Simulation summary

Sn2AsI (R-3m)
functional: r2SCAN+rVV10+SOC
conventional cell volume (hexagonal axes): 363.7 Å³
number of formula units Z: 3

NaCuS (Pnma)
functional: DFT-HSE06
conventional cell volume: 276.5 Å³
number of atoms in the cell: 12

cubic Pt3Al
functional: DFT-PBEsol
conventional cell volume (Z = 1): 57.95 Å³
volume per atom: 14.49 Å³

Ag10Cu2Sn3Sb (Pm)
functional: MACE-MPA-0 (machine-learned potential)
conventional cell volume: 300.3 Å³
number of formula units Z: 1